DFT results

r2SCAN gives trigonal Sr₉Sn₃O₂ [P3̄m1, trigonal] a shear modulus of 32 GPa and a Young's modulus of 76 GPa. r2SCAN gives Zr2Se2S [C2/m] a shear modulus of 43.9 GPa, a Young's modulus of 111 GPa, a Poisson ratio of 0.26, a density of 5.56 g/cm³, a hydrostatic bulk modulus of 77.3 GPa and a universal anisotropy index of 0.83. r2SCAN predicts that Nb3VC2P2 [P3m1] has a shear modulus of 149 GPa, a Young's modulus of 368 GPa, a Poisson ratio of 0.24, a density of 6.63 g/cm³, a hydrostatic bulk modulus of 231 GPa and a universal anisotropy index of 0.33. r2SCAN predicts that cubic BaCuGe [P2₁3, cubic] has a shear modulus of 22.4 GPa, a Young's modulus of 58.7 GPa, a Poisson ratio of 0.31, a density of 6.01 g/cm³, a hydrostatic bulk modulus of 51.6 GPa and a universal anisotropy index of 0.16. r2SCAN gives hexagonal ScPt₂B [P6₂22, hexagonal] a shear modulus of 52.7 GPa, a Young's modulus of 145 GPa, a Poisson ratio of 0.37, a density of 12.3 g/cm³, a hydrostatic bulk modulus of 190 GPa and a universal anisotropy index of 0.15. r²SCAN+rVV10 gives monoclinic Bi₂MnSe₄ [C2/m, monoclinic] a shear modulus of 17.2 GPa, a Young's modulus of 44.8 GPa, a Poisson ratio of 0.30, a density of 7.09 g/cm³, a hydrostatic bulk modulus of 36.1 GPa and a universal anisotropy index of 2.9. r2SCAN predicts that orthorhombic Sc₄AgAl₃ [Pmmm, orthorhombic] has a shear modulus of 40.4 GPa, a Young's modulus of 104 GPa, a Poisson ratio of 0.29, a density of 3.92 g/cm³, a hydrostatic bulk modulus of 83.0 GPa and a universal anisotropy index of 5.0. r2SCAN predicts that cubic ScMgAuZn [F4̄3m, cubic] has a shear modulus of 38.8 GPa, a Young's modulus of 102 GPa, a Poisson ratio of 0.31, a density of 7.70 g/cm³, a hydrostatic bulk modulus of 90.4 GPa and a universal anisotropy index of 2.1. r²SCAN+rVV10 gives monoclinic Ba₂SrLaS₄ [P2/m, monoclinic] a shear modulus of 33.3 GPa, a Young's modulus of 83.7 GPa, a Poisson ratio of 0.26, a density of 4.52 g/cm³, a hydrostatic bulk modulus of 57.7 GPa and a universal anisotropy index of 1.2.